compound  symmetry  case  functional  remark  result
S4Se2Ta2W  P-6m2  biaxially strained by -3% in the (0001) plane  rev-vdW-DF2  -  atomic volume 19.2 Å3/atom
Cu3Ti5  P4/mmm  -  DFT-PBEsol  -  atomic volume 14.6 Å3/atom
Au3Ca2PdZn4  P-4m2  -  DFT-r2SCAN  -  lightness (L*) 87; a* -1; CIE 1976 b* coordinate 5; metric chroma C*ab 5
La4YMg  P4/mmm  -  DFT-r2SCAN  -  spectral reflectance R(λ) at 450 nm 66 %; spectral reflectance R(λ) at 550 nm 64 %; spectral reflectance R(λ) at 633 nm 64 %; spectral reflectance R(λ) at 650 nm 64 %
Ca3ClH5  Cmcm  -  DFT-r2SCAN  -  formation energy -1.01 eV atom⁻¹
LaPd2PtSi  P4mm  -  DFT-r2SCAN  -  avg. Bader vol. (La) 20.2 Å^3; avg. Bader vol. (Pd) 19.6 Å^3; avg. Bader vol. (Pt) 23.4 Å^3; avg. Bader vol. (Si) 11.6 Å^3
AuSbSn  F-43m  -  LAK  -  atomic volume 28.3 Å3/atom
C4La3Ni  C2/m  -  DFT-r2SCAN  metallic, and in good metals electrons carry most of the heat  bulk modulus divided by modulus of rigidity 3.24; speed of longitudinal sound waves 4.52 km s⁻¹; vt 2.11 km s⁻¹; average sound velocity 2.38 km s⁻¹; Debye temperature TD 274 K; minimum phonon thermal conductivity 0.73 W/m·K
Cl4InRbTl2  P2/m  -  r2SCAN+rVV10  -  abs(CQ) for In 4.57 MHz; frequency of the uppermost In NQR line 0.746 MHz
La4Si4I3  C2/m  -  r2SCAN+rVV10  -  elastic constant C11 75.9 GPa; elastic constant C12 26.7 GPa; elastic constant C13 30.3 GPa; elastic constant C22 79.8 GPa; elastic constant C23 39.1 GPa; elastic constant C33 79.3 GPa
Ga2B2P3Sb  R3m  -  TPSSh  -  theoretical min. direct gap 1.228 eV
AgLu2Pd  P4/mmm  -  MACE-MPA-0 (machine-learned potential)  -  atomic volume 21.6 Å3/atom
Al3MgNi2  P4/mmm  -  DFT-r2SCAN  -  orbital-resolved DOS at EF for Ni 3d (eV⁻¹ per Ni atom) 0.38; orbital-resolved DOS at EF for Al 3p (eV⁻¹ per Al atom) 0.31
OSc2Te2  C2/m  -  DFT-HSE06  -  theoretical E_gap 1.14 eV
MoSe4Te4W3  P3m1  -  r2SCAN+rVV10 shifted to the HSE06 gap  -  theoretical absorption onset energy minus bandgap 0.65 eV; photon energy at which the direct absorption coefficient reaches 10 μm⁻¹ 1.72 eV; direct-transition absorption coefficient α(589 nm) 24 per μm; photovoltaic efficiency limit of a 0.5 μm film from direct optical transitions 15.9 %
CMo2Nb3Si3  P6_3/mcm  (11-22) slab  DFT-r2SCAN  -  surface energy γ 2.32 J/m2
CaCl2Cu2O4Sr2  I4/mmm  -  r2SCAN+U  -  net spin moment 0.00 Bohr magnetons per atom
GaS4Sc5  I4/m  -  DFT-r2SCAN  -  ωp (E ∥ a) 3.57 eV; plasma frequency along the b axis 3.57 eV; Drude plasma frequency for E ∥ c 4.25 eV
CdSeTe4Zn4  Imm2  point defect In(Cd), at the chemical potential limit most favorable to the defect  r2SCAN+rVV10 with HSE06 band edges  -  formation energy at the VBM for charge state +1 -0.68 eV; formation energy at the VBM for charge state -1 2.86 eV
Al2GaO6V  R3  -  r2SCAN+U  -  r.m.s. amplitude of thermal vibration of O along the c-axis at T = 298 K 0.067 Å; r.m.s. amplitude of thermal vibration of O transverse to the c-axis at T = 298 K 0.061 Å
In3Te4  R-3m  -  optB86b-vdW  -  atomic volume 30.9 Å3/atom
amorphous Hf74Si19Al7 oxynitride with 48% N  -  -  r2SCAN+rVV10  a learned potential made the glass  harmonic phonon specific heat at 500 K 0.342 J g⁻¹ K⁻¹; harmonic phonon specific heat at 600 K 0.356 J g⁻¹ K⁻¹
glassy YSrON (26.7 at.% Y, 17.8 at.% Sr, 51.1 at.% O and 4.4 at.% N)  -  -  r2SCAN+rVV10  a learned potential made the glass  ρ 4.814 g/cm³; Young's modulus 81.097 GPa; mean coordination of the cations 5.669; bond length averaged over all bonds 2.381 Å; energy of formation -3.273 eV atom⁻¹
F13InSb4  I-4  121Sb Mössbauer effect  DFT-r2SCAN  -  isomeric shift of Sb referred to InSb -6.79 mm/s; Sb quadrupole coupling constant 16.22 mm/s; Sb-site Vzz -37.0 ×10²¹ V/m²; Sb quadrupolar asymmetry parameter ηQ 0.12
H6K2Pd  Fm-3m  fixed Rb2PdH6 cell  HSE06+BSE  -  E_opt (first bright exciton) 3.904 eV; refractive index at 589 nm including excitonic effects 1.971
GeHf2Si3  Amm2  slab: large  DFT-r2SCAN  -  hydrogen adsorption energy calculated with the r²SCAN functional -0.56 eV
In7GaO12  C2/c  holes  r2SCAN with spin–orbit coupling  The holes are so heavy that they may hop rather than move in bands, which the calculation assumes  Seebeck coefficient at 600 K and a carrier concentration of 1e+18 cm⁻³ 846 μV/K; Seebeck coefficient at 600 K and a carrier concentration of 1e+19 cm⁻³ 648 μV/K; Seebeck coefficient at 600 K and a carrier concentration of 1e+20 cm⁻³ 450 μV/K; Seebeck coefficient at 600 K and a carrier concentration of 1e+21 cm⁻³ 253 μV/K
V3Rh  Immm  -  DFT-r2SCAN  -  position of the reflectivity dip 460 nm; R_min at the reflectivity dip 56 %
BeSe4Zn3  P-43m  point defect H(i), at the chemical potential limit most favorable to the defect  r2SCAN with HSE06 band edges  -  formation energy at the VBM for charge state +1 0.86 eV; formation energy at the VBM for charge state -1 3.88 eV
CoO3Zn  C2/c  temp. 600 K  r2SCAN+U  -  frequency at which the normalised accumulated lattice thermal conductivity reaches 50% 59 cm-1; frequency at which the normalised accumulated lattice thermal conductivity reaches 90% 142 cm-1
tetragonal chalcocite (copper(I) sulfide)  -  -  r2SCAN shifted to the HSE06 gap  -  zero-frequency electronic refractive index 3.18; ion-clamped dielectric constant 10.1; refractive index at 589 nm 3.81; long-wavelength birefringence 0.062; birefringence at 589 nm 0.006; photon energy at which the direct absorption coefficient reaches 1 μm⁻¹ 1.93 eV
Mo3Nb2W3  Immm  -  DFT-r2SCAN  -  orbital-resolved DOS at EF for Nb 4d (eV⁻¹ per Nb atom) 0.31; orbital-resolved DOS at EF for W 5d (eV⁻¹ per W atom) 0.34; orbital-resolved DOS at EF for Mo 4d (eV⁻¹ per Mo atom) 0.35